CsLiZnO2 in P3m1 by PBEsol → unit-cell volume (Z = 1) 71.93 Å³, volume per atom 14.39 Å³
tetragonal Sc₂PtAl₄Sn₂ in I4/mmm, no. 139 by SevenNet-0 (machine-learned potential) → unit-cell volume 362.2 Å³, number of formula units Z 2
tetragonal HfPd₃In₂ in P4/mmm, no. 123 by r2SCAN → unit-cell volume 107.2 Å³, number of atoms in the cell 6, volume per atom 17.86 Å³
rhombohedral ZrTiN₂ in R-3m, no. 166 by SevenNet-0 (machine-learned potential) → unit-cell volume (hexagonal axes) 131.6 Å³, number of formula units Z 3
selenospinel CuRh₂Se₄ by r2SCAN → unit-cell volume 1094 Å³, number of atoms in the cell 56, volume per atom 19.53 Å³
tetragonal Mg₂AgGaS₄ in I-42m, no. 121 by PBE0 → unit-cell volume 354.3 Å³, number of atoms in the cell 16
rhombohedral Hf₂Nb₃Pt in R-3m, no. 166 by HSE06 → unit-cell volume (hexagonal axes) 340.8 Å³, number of atoms in the cell 18
tetragonal Co₈Li₃ZnGe₄ in I4/mmm, no. 139 by PBEsol → unit-cell volume 354.7 Å³, number of atoms in the cell 32, volume per atom 11.08 Å³
orthorhombic NiTa₂O₆ in Pbcn, no. 60 by r2SCAN+U → unit-cell volume (36 atoms) 401.8 Å³, volume per atom 11.16 Å³
Mo in Im-3m by r2SCAN+rVV10 → unit-cell volume (2 atoms) 31.19 Å³
Mo2S3Te in P3m1 by PBE+D3(BJ) → unit-cell volume 112.6 Å³, number of atoms in the cell 6
orthorhombic Fe₂PtNi in Pmm2, no. 25 by EAM (force field) → unit-cell volume 46.86 Å³, number of atoms in the cell 4
monoclinic Pb₄Se₃S in Cm, no. 8 by PET-OMat-S (machine-learned potential) → unit-cell volume 646.2 Å³, number of formula units Z 2
monoclinic Co₆Ga₂Al₄ZnIn in C2/m, no. 12 by PET-OMat-S (machine-learned potential) → unit-cell volume (28 atoms) 382.7 Å³
tetragonal ScTiNi₂Pt₄ in I4/mmm, no. 139 by r2SCAN → unit-cell volume (16 atoms) 228.5 Å³
tetragonal RuCuAl₃ in I4mm, no. 107 by MS2 → unit-cell volume (10 atoms) 135.0 Å³, volume per atom 13.50 Å³
Pd3Pt2Zn2 in C2/m by r2SCAN → unit-cell volume (14 atoms) 203.7 Å³
triclinic Sn₃Si₂C₄Ge in P1, no. 1 by PET-OMat-S+D3(BJ) (machine-learned potential) → unit-cell volume (10 atoms) 151.6 Å³, volume per atom 15.16 Å³
rhombohedral SiBiTe₃ in R-3, no. 148 by r2SCAN+D3(BJ) → unit-cell volume (hexagonal axes) 1007 Å³, number of atoms in the cell 30, volume per atom 33.57 Å³
orthorhombic Y₃Co₂Al₃ in Pnma, no. 62 by r2SCAN → unit-cell volume 642.9 Å³, number of atoms in the cell 32, volume per atom 20.09 Å³
tetragonal K₅MnZrNbO₅F₆ in P4, no. 75 by r2SCAN+U+rVV10 → unit-cell volume 576.1 Å³, number of formula units Z 2
hexagonal CdZnSSe in P-6m2, no. 187 by HISS+SOC → unit-cell volume 156.7 Å³, number of formula units Z 2
tetragonal AgZnGaAl₂ in I4mm, no. 107 by r2SCAN → unit-cell volume 184.2 Å³, number of atoms in the cell 10
monoclinic SnGeSi₂O₈ in C2, no. 5 by PBEsol → unit-cell volume 368.3 Å³, number of atoms in the cell 24
orthorhombic ordered GaBr₀.₅Cl₀.₅ in Amm2, no. 38 by HSE06+D3(BJ) (remark: doubtful: it relaxed to a cell whose proportions differ from the given one's by over 8%) → unit-cell volume 216.9 Å³, number of atoms in the cell 8
monoclinic La₆Sn₂SbSe₃ in C2/m, no. 12 by r2SCAN+rVV10 → unit-cell volume (Z = 2) 764.6 Å³
tetragonal Cu₃Ga in I4/mmm, no. 139 by HSE12 → unit-cell volume 100.7 Å³, number of atoms in the cell 8, volume per atom 12.59 Å³
orthorhombic LaYCu₂In₆ in Amm2, no. 38 by HSE06 → unit-cell volume 468.2 Å³, number of atoms in the cell 20
monoclinic Ir₄Si₃As₂Te₃ in Pc, no. 7 by r2SCAN+rVV10 → unit-cell volume 445.9 Å³, number of atoms in the cell 24
cubic LuIn₃ in Pm-3m, no. 221 by r2SCAN → unit-cell volume 94.84 Å³, number of formula units Z 1
orthorhombic BaCl2 in Pnma by PBEsol → unit-cell volume 340.2 Å³, number of formula units Z 4
ZnSe2O4 in C2 by r2SCAN+rVV10 → unit-cell volume 235.3 Å³, number of formula units Z 2